First-principles data

Ba2Ag2SeS2 in C2/m by hybrid DFT (HSE06) → computed smallest direct gap 2.10 eV, computed energy gap including spin-orbit interaction 1.94 eV
Ag2Cr2SnS6 in C2/m by hybrid DFT (HSE06) → computed smallest direct gap 2.70 eV, computed energy gap including spin-orbit interaction 2.40 eV
Ca3MgBr2Cl6 in C2/m by hybrid DFT (HSE06) → computed smallest direct gap 5.89 eV, computed energy gap including spin-orbit interaction 5.83 eV
C4H12CoN2O6S2 in P21/c by hybrid DFT (HSE06) → computed smallest direct gap 4.93 eV
Li2PbGeSe2S2 in C2 by hybrid DFT (HSE06) → computed smallest direct gap 2.72 eV, computed energy gap including spin-orbit interaction 1.83 eV, computed SOC-corrected minimum direct gap 2.02 eV
Tl2MnAuBr6 in P1 by hybrid DFT (HSE06) → computed smallest direct gap 0.78 eV, computed energy gap including spin-orbit interaction 0.55 eV
AlP in P42/mnm by hybrid DFT (HSE06) → computed smallest direct gap 2.58 eV, computed energy gap including spin-orbit interaction 2.51 eV; vs measured: AlP (cubic, F-43m): smallest direct gap = 3.6 eV (4.2 K, at Γ point); AlP (zincblende, F-43m): band gap = 2.4 eV (indirect)
AgMn(SeO4)2 in C2/m by GW (G₀W₀@r2SCAN) → computed smallest direct gap 2.15 eV, computed energy gap including spin-orbit interaction 2.07 eV, Z factor at the valence band edge 0.68, quasiparticle renormalization factor Z at the CBM 0.68
Ca6(Te2O6)(TeO3)2Br4 in C2/m by DFT (r2SCAN) → computed smallest direct gap 4.24 eV, computed energy gap including spin-orbit interaction 4.10 eV
TiO(SeO4) in C2/c by hybrid DFT (HSE06) → computed smallest direct gap 4.39 eV, computed energy gap including spin-orbit interaction 4.37 eV
RhSbS3 in Pnma by DFT (r2SCAN) → computed smallest direct gap 1.15 eV, computed energy gap including spin-orbit interaction 0.75 eV
warwickite-type MgGaO(BO3) by hybrid DFT (HSE06) → computed smallest direct gap 5.32 eV, computed energy gap including spin-orbit interaction 5.30 eV, crystal density 4.26 g/cc, decomposition energy (negative if stable) 8 meV atom⁻¹
MgZn4Co6O16 in Cm by hybrid DFT (HSE06) → computed smallest direct gap 1.55 eV
CdPdTeO6 in P-31c by hybrid DFT (HSE06) → computed smallest direct gap 3.38 eV, computed energy gap including spin-orbit interaction 3.33 eV, computed SOC-corrected minimum direct gap 3.38 eV
BiCoO(AsO4) in P-1 by r2SCAN+U → computed smallest direct gap 3.40 eV
AgAlSiO4 in R3c by hybrid DFT (HSE06) → computed smallest direct gap 4.23 eV, computed energy gap including spin-orbit interaction 4.13 eV